Formula, Symmetry, Theory, Result
Mg2C, #225, PBEsol, conventional cell volume 159.5 Å³; number of formula units Z 4
SnBi2Te4, #119, GFN1-xTB (tight binding), volume of the conventional unit cell (14 atoms) 424.3 Å³; volume per atom 30.31 Å³